Simulation summary

r2SCAN predicts that CsP₂Pt₃Rh (P4/nmm) has an intermediate-to-minimum plasma frequency ratio of 10.0.